- Ni2O(SO4) in I4_1/amd, no. 141: HSE06 mean altermagnetic splitting in HSE06 0.126 eV
- (NH4)2Cd3(SO4)3(OH)2·2H2O in Cmc21: HSE06 calculated least direct gap 5.43 eV, calculated band gap with spin-orbit coupling 5.43 eV
- LiLa4CuO8 in Cmmm, no. 65: r2SCAN + SOC (remark: The undoped crystal's own electrons and holes change the coefficient by 10 μV/K or more up to 10¹⁹ per cm³ at 900 K, and the second set's often at heavier doping and lower temperature too. Those values hang on the gap, and on giving electrons and holes the same relaxation time. r2SCAN usually makes a gap too narrow. HSE06 gives these bands a gap of 2.64 eV) undoped Seebeck coefficient with scattering by density of states (600 K) -147 μV/K, undoped Seebeck coefficient with scattering by density of states (900 K) -232 μV/K
- Sr2SbH in P4/nmm, no. 129: r2SCAN+rVV10 net magnetic moment 0.00 μB per atom